{"compound": "Zr2Cu3Al", "space_group": "P63/mmc", "method": "r2SCAN meta-GGA", "energy of formation [eV/atom]": -0.30}
{"compound": "SnCdAg₂SeS₃", "space_group": "Cm, No. 8", "method": "r2SCAN+rVV10", "gap slope with pressure [meV/GPa]": 26.1, "calculated gap slope with log volume [eV]": -1.49, "calculated least direct gap slope with log volume [eV]": -1.49, "hydrostatic bulk modulus [GPa]": 57.1}